DFT (r2SCAN) run on hexagonal AmReH₉ (P6₃/mmc, hexagonal) finished: electron density of states mass = 0.45 m_e, effective density of conduction states at 300 K = 7.5e+18 per cm³, distance to the next conduction band of its spin = 0.98 eV, distance to the conduction bottom of the other spin = 0.46 eV, hole mass = 1.8 m_e, hole density of states mass = 1.5 m_e
DFT (r2SCAN) run on orthorhombic LiZnP₃O₉ (P2₁2₁2₁, orthorhombic) finished: electron density of states mass = 0.52 m_e, effective density of conduction states at 300 K = 9.4e+18 per cm³, distance to the next conduction band = 1.36 eV, hole mass = 12 m_e, hole density of states mass = 14 m_e, effective density of valence states at 300 K = 1.3e+21 per cm³
r²SCAN+rVV10 run on orthorhombic TlMnPuSe₃ (Cmcm, orthorhombic) finished: electron density of states mass = 9.9 m_e, effective density of conduction states at 300 K = 7.8e+20 per cm³, distance to the next conduction band of its spin = 0.00 eV, hole mass = 7.6 m_e, hole density of states mass = 8.6 m_e, effective density of valence states at 300 K = 6.3e+20 per cm³
r²SCAN+rVV10 run on tetragonal PbBiS₂F (P4/nmm, tetragonal) finished: electron density of states mass = 1.6 m_e, effective density of conduction states at 300 K = 5.3e+19 per cm³, distance to the next conduction band = 0.00 eV, hole mass = 0.26 m_e, hole density of states mass = 1.2 m_e, effective density of valence states at 300 K = 3.5e+19 per cm³